DFT results

HSE predicts that Ca3GaN3 [P63/m] has a magnetic moment of 0.00 μB/formula unit.
LDA gives Ta2MnFeRu4 [I4/mmm] (remark: another spin order may be lower) a total spin moment of 7.38 μB/formula unit.
r²SCAN gives La6AsO12 [R-3] a net moment of 1.00 μB/formula unit.
GGA-PBE predicts that Zr9Cr4Fe [P6_3/mmc] has a total magnetic moment of 1.61 μB/formula unit.
r²SCAN gives NaLi2YP2 [P-3m1] a magnetic moment of 0.00 μB per formula unit.
r²SCAN gives CaCo6Ge6 [Immm] a total magnetic moment per formula unit of 0.00 μB.
r²SCAN predicts that PmNi3Ge2 [P6/mmm] (remark: 4f moments left out) has a total spin moment of 1.11 μB per formula unit.
r²SCAN gives Ni5B2 [C2/c] a magnetic moment of 0.00 μB per formula unit.
rVV10 predicts that ZrTiVSe6 [Cm] (remark: another spin order may be lower) has a magnetic moment of 1.21 μB per formula unit.
r²SCAN predicts that Tl2BiNpO8 [Cmmm] has a net moment of 0.00 μB/formula unit.
r2SCAN+U predicts that Rb2Ti3F14 [P-6] has a net magnetic moment of 0.00 μB per formula unit.
r²SCAN predicts that LaCu3O6 [Imma] has a net magnetic moment of 0.00 μB/formula unit.
r2SCAN+U predicts that Mg14MnFeO16 [P4/mmm] has a total magnetic moment of 0.00 μB/formula unit.
r²SCAN gives BaYMn2O6 [Fm-3m] a total magnetic moment of 7.0 μB per formula unit.
optB88-vdW predicts that L12 MnNi3 [Pm-3m] has a total spin moment of 4.72 μB per formula unit.
r²SCAN predicts that Zn3RuO4 [I4/mmm] has a magnetic moment of 0.00 μB per formula unit.
r2SCAN+rVV10 predicts that BaI2 [Fm-3m] has a total magnetic moment of 0.00 μB per formula unit.
r²SCAN predicts that LaCoNiSi2 [I-4m2] has a total magnetic moment of 1.53 μB/formula unit.
r²SCAN gives Ca2GeO4 [Fd-3m] a net magnetic moment of 0.00 μB per formula unit.
r2SCAN+rVV10 predicts that Mo2SBr2 [Cmcm] has a net magnetic moment of 0.00 μB/formula unit.
r2SCAN+U predicts that Li5Mo3O12 [P-1] (remark: the magnetic order is undecided) has a magnetic moment of 1.0 μB per formula unit.
r2SCAN+rVV10 predicts that NaTlO [C2/m] has a net magnetic moment of 0.00 μB per formula unit.
r²SCAN gives LiCa3C4 [Immm] a net moment per formula unit of 0.00 μB.
AM05 predicts that Co3IrPt8 [C2/m] (remark: another spin order may be lower) has a total magnetic moment of 8.56 μB/formula unit.
r²SCAN gives NbFeB2 [Pnma] a net magnetic moment of 0.00 μB/formula unit.
BEEF-vdW gives Tm2ZrNi2 [P-1] (remark: 4f moments left out) a total magnetic moment of 0.00 μB/formula unit.
MS-B86bl predicts that CsLiMnTe2 [I-4m2] (remark: not the ground state) has a magnetic moment of 5.00 μB per formula unit.
r2SCAN+rVV10 gives K2NaVSe4 [Fddd] a total spin moment of 0.00 μB per formula unit.
r2SCAN50 predicts that CsRb3Ni2O4 [Amm2] (remark: another spin order may be lower) has a total magnetic moment of 4.0 μB per formula unit.
GGA-PBEsol gives Ba2Cu2CoO2S2 [I4/mmm] (remark: other calculations of this phase find no net moment) a magnetic moment per formula unit of 2.11 μB.
r²SCAN predicts that Nb5N6 [C2/m] has a magnetic moment of 0.00 μB per formula unit.
r²SCAN gives SmSb2Te [Cmcm] (remark: 4f moments left out) a net magnetic moment of 0.00 μB per formula unit.